Crystal	Space group	System	Method	Remark	Result
B1 C2 N1	R3m	carriers: holes	PBEsol, with HSE06's band energies	-	hole mobility from full matrix elements, along the best axis 3400 cm²/(V s); hole mobility in the basal plane, where the crystal is tetragonal, trigonal or hexagonal 550 cm²/(V s); hole mobility along c, where the crystal is tetragonal, trigonal or hexagonal 3400 cm²/(V s); weighted hole mobility, the mobility times the density-of-states mass to the power 3/2 1100 cm²/(V s); momentum relaxation time of holes 390 fs; size of the Seebeck coefficient with 10¹⁸ holes per cm³, by that model 440 μV/K
Hf1 S1 Se3 Ti1	P3m1	pressurized to 1 GPa	r2SCAN+rVV10	-	lowest optical phonon at the zone centre (negative if imaginary) 29.28 cm⁻¹
Hf4O	P-3m1	(0001) surface	GGA-PBEsol	-	work function 4.14 eV
stannite Cu2HgGeS4	-	-	HSE06 + spin-orbit coupling	-	undoped carriers of each sign (600 K) 5.4e+14 per cm³; undoped carriers of each sign (900 K) 4.1e+16 per cm³
Ag4 Mg2 Sc1 Y1	R-3m	-	r²SCAN	-	field gradient Vzz (Y) -0.41 ×10²¹ V/m²; field gradient's asymmetry (Y) 0.00; field gradient Vzz (Sc) -0.24 ×10²¹ V/m²; field gradient's asymmetry (Sc) 0.00; quadrupole coupling size (Sc) 1.29 MHz; highest NQR line (Sc) 0.277 MHz
InTe	Fm-3m	+2.4% biaxial strain in the (111) plane	HSE	doubtful: the k-mesh, or the interpolation on it, may be too coarse	lowest optical phonon at the zone centre (negative if imaginary) 71.09 cm⁻¹
Cs5AuO2Se	P4/mmm	-	HSE	-	calculated smallest direct gap 2.356 eV
Ca1 Pd1 Pt8 Sr2	C2/m	-	GGA-PBEsol	-	density of states within about 0.4 eV of the Fermi level 0.609 states/eV per atom
Ga2 Mg1 N4 Sn1	I-4	-	r²SCAN	-	bulk modulus 164 GPa
Ag1 Cl2 F4 Pd1	P-1	-	r²SCAN	-	elastic constant (C44) 30.2 GPa; elastic constant (C55) 11.4 GPa; elastic constant (C66) 11.4 GPa; elastic constant (C14) -14.4 GPa; elastic constant (C15) -2.3 GPa; elastic constant (C16) 3.7 GPa
I1 Rb1	R3m	-	GGA-PBEsol	doubtful	hole mass (harmonic mean over directions) 1.165 m_e
N2 Nb3	R-3c	partner: GaN(10-10)	r2SCAN+rVV10	-	work of adhesion to GaN(10−10) by r2SCAN+rVV10 3.55 J/m²; wetting ratio with GaN(10−10) by r2SCAN+rVV10 0.66; energy of the interface with GaN(10−10) by r2SCAN+rVV10 1.24 J/m²
Ge1 O6 Rh1 Sb1	P-31c	-	r²SCAN	-	nearest neighbours (Ge–O) 1.89 Å; nearest neighbours (Sb–O) 1.98 Å; nearest neighbours (Rh–O) 2.08 Å
LaTaSi3	P63/mmc	(21-30) surface, slab: large	r²SCAN	-	adsorption energy of S by r2SCAN -1.98 eV
S2 Se2 Sn3	C2/m	-	r2SCAN + spin-orbit coupling	-	r2SCAN gap with the coupling 0.61 eV
Al4 Cu2 La1 Si1	P4/nmm	-	r²SCAN	-	mean Bader basin volume (La) 21.4 Å³; mean Bader basin volume (Cu) 25.2 Å³; mean Bader basin volume (Al) 10.2 Å³; mean Bader basin volume (Si) 27.2 Å³